Simulation summary

1. tetragonal scandium zirconium nitride Sc2ZrN3 (space group I4/mmm), (110) surface: DFT (r2SCAN) (remark: on (110), with the saddle 0.15 eV below the gas) energy barrier for dissociating gaseous NH3 on the surface (r²SCAN) 0.00 eV